Simulation summary

| Formula | Symmetry | Method | Wavelength of the dip in R(λ) [nm] | Minimum reflectance of the dip [%] |
|---|---|---|---|---|
| MgRh2As | P4/mmm | r2SCAN meta-GGA | 680 | 51 |